| formula | symmetry | theory | result |
|---|---|---|---|
| Ta$_{16}$CdC$_8$As$_7$ | P-6m2, #187 | r2SCAN | cell volume V 458.2 Å³; number of atoms in the cell 32 |
| Ti$_2$B | R3m, #160 | PBEsol | unit cell volume (hexagonal axes, Z = 6) 232.7 Å³; volume per atom 12.93 Å³ |
| HfZr$_3$Si$_8$ | Amm2, #38 | optB88-vdW | unit cell volume 409.5 Å³; number of formula units Z 2 |
| HfZr$_3$ | P6$_3$/mmc, #194 | PBE | volume of the conventional unit cell 185.9 Å³; number of formula units Z 2 |
| Sr$_2$LaNbO$_6$ | C2/m, #12 | rev-vdW-DF2 | unit cell volume (Z = 2) 303.3 Å³; volume per atom 15.17 Å³ |
| SrScAu$_2$Zn$_2$ | C2/m, #12 | SevenNet-l3i5 (machine-learned potential) | unit cell volume (12 atoms) 267.3 Å³ |
| A15 Nb$_3$Ir | - | PBEsol | conventional cell volume 133.4 Å³; number of atoms in the cell 8 |
| gallium tribromide | P2$_1$/c, #14 | r2SCAN+rVV10 | volume of the unit cell (16 atoms) 505.1 Å³ |
| In$_2$Ga$_2$SSe$_3$ | P3m1, #156 | PET-MAD-S 1.6+D3(BJ) (machine-learned potential) | unit-cell volume 207.6 Å³; number of atoms in the cell 8 |
| SiGe$_2$N$_4$ | Fd-3m, #227 | PBE | unit cell volume 539.1 Å³; number of formula units Z 8; volume per atom 9.626 Å³ |
| Mn$_4$Al$_3$Si | P4/mmm, #123 | PBEsol | cell volume (8 atoms) 95.69 Å³ |
| La$_8$P$_2$Te$_4$SeS | C2/m, #12 | r2SCAN | unit cell volume (32 atoms) 982.9 Å³ |
| GeSi$_3$O$_8$ | Cmmm, #65 | PBEsol | cell volume 197.7 Å³; number of formula units Z 2; volume per atom 8.239 Å³ |
| Sr$_2$Y$_2$AgAuSe$_6$ | Amm2, #38 | PBEsol | conventional cell volume (Z = 2) 588.5 Å³; volume per atom 24.52 Å³ |
| AuAg$_2$Sn$_3$ | P6$_3$/mmc, #194 | r2SCAN | cell volume 277.0 Å³; number of formula units Z 2 |
| LiLaTc$_2$O$_6$ | R-3, #148 | r2SCAN | cell volume (hexagonal axes, Z = 6) 697.8 Å³ |